First-principles data

Task: estimate the r2SCAN result for SrPt6B4 (P-3m1).
Answer: shear modulus 29.8 GPa, modulus of elasticity 84.7 GPa, Poisson's ratio ν 0.42, ρ 12.5 g/cm^3, B 176 GPa and universal anisotropy index (5G_V/GR + KV/KR − 6) 8.5

Q: What does r2SCAN give for Sc6N5 (C2/m)?
A: The shear modulus is 137 GPa, the modulus of elasticity is 325 GPa, the Poisson's ratio ν is 0.19, the ρ is 4.09 g/cm^3, the B is 175 GPa and the universal anisotropy index (5G_V/GR + KV/KR − 6) is 0.03.

Q: What does r2SCAN give for Mg3Zr12N16 (Im-3m)?
A: The shear modulus is 170 GPa and the modulus of elasticity is 414 GPa.

Task: estimate the r2SCAN+rVV10 result for L12-ordered AgAu3.
Answer: shear modulus 27 GPa and modulus of elasticity 75 GPa

Task: estimate the r2SCAN+U result for Ba2Sr2Fe4O11 (Cmmm).
Answer: shear modulus 83.3 GPa, modulus of elasticity 208 GPa, Poisson's ratio ν 0.25, ρ 5.82 g/cm^3, B 138 GPa and universal anisotropy index (5G_V/GR + KV/KR − 6) 0.18

Task: estimate the r2SCAN result for WPd5Cu4 (P4/mmm).
Answer: shear modulus 65.6 GPa, modulus of elasticity 176 GPa, Poisson's ratio ν 0.35, ρ 11.8 g/cm^3, B 189 GPa and universal anisotropy index (5G_V/GR + KV/KR − 6) 2.4

Task: estimate the r2SCAN result for KCaAl2F9 (C2221).
Answer: shear modulus 34 GPa and modulus of elasticity 84 GPa

Task: estimate the r2SCAN result for MnSc2O4 (Fd-3m).
Answer: shear modulus 68 GPa and modulus of elasticity 179 GPa